Computed values

Task: estimate the r²SCAN result for ReSTe (F-43m, No. 216).
Answer: unit-cell volume 1041 Å³, number of atoms in the cell 48 and volume per atom 21.69 Å³

Q: What does vdW-DF2 give for MoSi2-type Hf2Cu?
A: The unit-cell volume (Z = 2) is 119.3 Å³.

Q: What does optPBE-vdW give for In3GaS4Te2 (Cm, No. 8)?
A: The unit-cell volume is 623.9 Å³ and the number of formula units Z is 2.

Task: estimate the PET-MAD-S 1.6 (machine-learned potential) result for SbGa3N4 (Pm, No. 6).
Answer: unit-cell volume 103.1 Å³ and number of atoms in the cell 8